First-principles data

| Formula | Symmetry | System | Functional | Result |
|---|---|---|---|---|
| monoclinic InBS₃ | P2₁/c, No. 14 | - | r²SCAN+rVV10 | volumetric mass density 3.47 g/cm^3; ΔE vs. competing phases 66 meV/atom; cohesive energy Ec 4.20 eV atom⁻¹ |
| monoclinic MgCd₅Te₆ | P2, No. 3 | neutral Cd_Te (next to 4 Cd), 24-site supercell, all Δμ = 0 relative to the elemental phases | DFT (PBEsol) | E_form 2.69 eV |
| tetragonal Cu₂SrSnSe₄ | I-42m, No. 121 | - | HSE06 hybrid DFT | computed energy band gap 1.15 eV |
| monoclinic NiCu₅Al₄ | Cm, No. 8 | neutral Al_Cu (next to 6 Al, 4 Cu and 2 Ni), 30-atom supercell | HSEsol | density of states within about 0.4 eV of the Fermi energy 0.228 states/eV per atom |